InSbF4 [P21/c] was studied in r2SCAN+rVV10, where its computed hydrostatic deformation potential of the lowest direct gap (dE/d ln V) equals 0.54 eV and its hydrostatic bulk modulus equals 15.7 GPa.

Cs₂Pd₃Se₄ [Fmmm] was studied in r2SCAN+rVV10, where its computed hydrostatic deformation potential of the lowest direct gap (dE/d ln V) equals 1.72 eV and its hydrostatic bulk modulus equals 22.5 GPa.